Simulation summary

Ca4PdN2 (space group Cmcm) by MS-B86bl → theoretical widest band gap in the vicinity of the Fermi level 0.677 eV, theoretical HOMO-LUMO energy gap ΔE_HL 0.677 eV
MgCdZnAsP (space group P3m1) by HSE06 → theoretical VBM–CBM gap 1.0 eV
ScSb (space group P63/mmc) by WC → DOS within ~0.4 eV of E_F 0.262 states/eV per atom
romarchite (SnO) by HSE06+SOC → S_a (undoped, 300 K) -426 uV/K, S_a (undoped, 600 K) -240 uV/K, S_a (undoped, 900 K) -181 uV/K, intrinsic Seebeck coefficient along the c axis at room temperature -96 uV/K, intrinsic Seebeck coefficient along the c axis at 600 K -41 uV/K, intrinsic Seebeck coefficient along the c axis at 900 K -25 uV/K
(001) Bi2AlS4Br surface (space group C2/m) by r²SCAN+D4 → surface energy 0.3 J/m²
PaHCl2 (space group P63/mmc) by r²SCAN+rVV10 → solar absorptivity of the opaque material 75 %, visible light transmission (VLT) through a 10 nm film 93 %, width of the energy range where the principal components of Re ε differ in sign 0.07 eV, mean imaginary dielectric constant ε₂ due to interband transitions at wavelengths of 800 to 2500 nm 9.7
Bi2Ge2Te5 (space group R3m) by r²SCAN+rVV10 → first moment of the normalized bismuth partial phonon density of states 72 cm^-1, first moment of the normalized germanium partial phonon density of states 117 cm^-1, first moment of the normalized tellurium partial phonon density of states 93 cm^-1
pyroxene CaZnGe2O6, H in an interstitial position (H_i), under the most favorable growth conditions for the defect by r²SCAN with HSE06 band edges → formation energy at the VBM for charge state +1 -1.98 eV, formation energy at the VBM for charge state -1 5.76 eV
Sc2Ir (space group Pnma) by r2SCAN → Fermi-level density of states g(E_F) in the presence of SOC 1.02 per eV per atom, E_coh with spin-orbit coupling 5.63 eV atom⁻¹
Ag4SiO4 (101) [P42/n] grown on GeS (100) [Pnma] by r²SCAN+rVV10 with HSE06 band edges → valence band step from GeS to Ag4SiO4 -0.72 eV, conduction band step from GeS to Ag4SiO4 -0.61 eV
GaS (0001) [P63/mmc] with a NbN (100) [Fm-3m] overlayer by r²SCAN+rVV10 with HSE06 band edges (remark: this method failed a lab check: a barrier's change between two metals on one substrate) → Schottky barrier to the conduction band 0.215 eV, Schottky barrier to the valence band 2.06 eV
Cr3CoIr4 (space group I4/mmm) by r2SCAN → Fermi-level density of states g(E_F) in the presence of SOC 0.72 per eV per atom, E_coh with spin-orbit coupling 5.29 eV atom⁻¹
GaAs/InGaP (62.5% In) heterojunction grown on GaAs(001) by HSE06+SOC → conduction band step from GaAs to In0.625Ga0.375P 0.040 eV, valence band step from In0.625Ga0.375P to GaAs 0.400 eV, theoretical band gap E_g of GaAs 1.304 eV, theoretical band gap E_g of In0.625Ga0.375P 1.745 eV
Hf4SiN2 (space group Cmcm) by r2SCAN → Fermi-level density of states g(E_F) in the presence of SOC 0.37 per eV per atom, E_coh with spin-orbit coupling 6.83 eV atom⁻¹
Mn4CN (space group I-4m2) by optB86b-vdW → E_f -0.2 eV atom⁻¹
MnAlSi (space group I4mm) by r2SCAN (remark: the magnetic order is undecided) → maximum magnetic moment on an individual atom 1.14 μ_B, saturation magnetisation μ_0M_s 0.00 T, absolute value of the spin polarization at E_F 0.00 %, lowest energy among non-FM spin configurations, referenced to FM -3 meV per magnetic atom
MnVO3 (space group P-1) by r²SCAN+U → saturation magnetisation μ_0M_s 0.00 T, lowest energy among non-FM spin configurations, referenced to FM -9 meV per magnetic atom
SrThNb2O8 (space group I-4) by r2SCAN → average Sr Bader charge 1.66 e, average Th Bader charge 2.88 e, average Nb Bader charge 2.76 e, average O Bader charge -1.26 e
LaY2Pd (space group Cmcm) by r2SCAN → Pd 4d orbital occupancy per atom 9.2, palladium 4d band centre (filled states only, Fermi level at zero) -3.53 eV
In3Ga4Sn2 (space group P-1) by r2SCAN → G 7.3 GPa, modulus of elasticity in tension 20.9 GPa, Poisson's ratio 0.42, theoretical density 6.62 g/cc, bulk modulus B 45.0 GPa, A_U 4.9
perovskite SrTaO2N (space group I4/mcm), holes by HSE06+SOC → peak τ-scaled power factor σS²/τ at room temperature under the constraint abs(S) ≥ 100 μV K⁻¹ 10 ×10¹⁰ W/(m K² s), peak τ-scaled power factor σS²/τ at 600 K under the constraint abs(S) ≥ 100 μV K⁻¹ 46 ×10¹⁰ W/(m K² s)
1L-PtTeSe/1L-InSe by r²SCAN+rVV10 with HSE06 band edges (remark: this method failed a lab check: barrier for holes) → valence band step from PtTeSe to InSe -0.858 eV
LiVN2 (space group Pna21) by the RPA on formation and cohesion (on r²SCAN's orbitals) → RPA energy of formation ΔE_f -0.75 eV atom⁻¹
V5MoCr4 (space group P4/mmm) by r2SCAN → EFG V_zz (Mo) -1.71 ×10²¹ V/m², Mo quadrupolar asymmetry parameter η_Q 0.00, magnitude of C_Q(Mo) 0.911 MHz, highest pure quadrupole resonance frequency of molybdenum 0.273 MHz
Ir4Zn3Al (space group Im-3m) by r2SCAN → magnetization M 0.0 μB/atom
Ti2TaCN2 (space group Pmmn), H in an interstitial position (H_i) by r2SCAN → binding energy E_b of one inserted H atom -1.99 eV, ΔV_rel(H_i) 3.1 Å3, net spin moment change of the simulation cell after inserting one hydrogen atom 0.00 μ_B
CaPbSiO5 (space group C2/c) by r2SCAN → EFG V_zz (Ca) 6.28 ×10²¹ V/m², Ca quadrupolar asymmetry parameter η_Q 0.72, magnitude of C_Q(Ca) 6.20 MHz, highest pure quadrupole resonance frequency of calcium 1.26 MHz, EFG V_zz (Pb) -35.4 ×10²¹ V/m², Pb quadrupolar asymmetry parameter η_Q 0.03
LiBeP (space group P63mc) by r²SCAN+rVV10 → incompressibility 84 GPa
Rb2ZrH6 (space group Ama2) by r²SCAN shifted to the HSE06 gap → long-wavelength limit of the optical refractive index n_∞ 1.89, ε_∞ 3.57, 589 nm refractive index 1.95, zero-frequency electronic birefringence Δn(0) 0.090, Δn at 589 nm 0.110, Abbe number 20
Nd3Co13B2 (space group P6/mmm) by r2SCAN → absorptive part of the interband relative permittivity at 3 eV 14, absorptive part of the interband relative permittivity at 5 eV 6.8
Cu3NbTe3S (space group R3m) by r²SCAN+rVV10 shifted to the HSE06 gap → long-wavelength limit of the optical refractive index n_∞ 3.02, ε_∞ 9.11, 589 nm refractive index 3.66, zero-frequency electronic birefringence Δn(0) 0.165, Δn at 589 nm 0.269, energy at which direct absorption first reaches 1 per micrometre 2.25 eV
Rh2PdZn4 (space group I4/mmm) by r2SCAN → density of electronic states at ε_F 0.15 per eV per atom